Tl2Cu3AsF12 (space group R-3m, no. 166) was studied in DFT-HSE06, where its max abs(m) in Cu atomic spheres equals 0.56 μ_B. Cr4O7 (space group P-1, no. 2) was studied in DFT-HSE06, where its max abs(m) in Cr atomic spheres equals 2.29 μ_B and its max abs(m) in O atomic spheres equals 0.26 μ_B. IrRh2FeO8 (space group Cmmm, no. 65) was studied in DFT-HSE06, where its max abs(m) in Fe atomic spheres equals 3.99 μ_B, its max abs(m) in Rh atomic spheres equals 0.50 μ_B and its max abs(m) in O atomic spheres equals 0.19 μ_B. CsAgMnBr4 (space group P21/m) was studied in DFT-HSE06, where its max abs(m) in Mn atomic spheres equals 4.39 μ_B. Within DFT-HSE06, CrFeO3 (space group R-3, no. 148) is found to have a max abs(m) in Fe atomic spheres of 3.96 μ_B, a max abs(m) in Cr atomic spheres of 2.39 μ_B and a max abs(m) in O atomic spheres of 0.19 μ_B. V2GaO5 (space group C2/c, no. 15) was studied in DFT-HSE06, where its max abs(m) in V atomic spheres equals 1.46 μ_B. NpPtK2O6 (space group I4/mmm, no. 139) was studied in DFT-HSE06, where its max abs(m) in Np atomic spheres equals 0.88 μ_B, its max abs(m) in Pt atomic spheres equals 0.67 μ_B and its max abs(m) in O atomic spheres equals 0.26 μ_B. BaCu8Mg2V6O26 (space group Pm) was studied in DFT-HSE06, where its max abs(m) in Cu atomic spheres equals 0.75 μ_B and its max abs(m) in O atomic spheres equals 0.17 μ_B.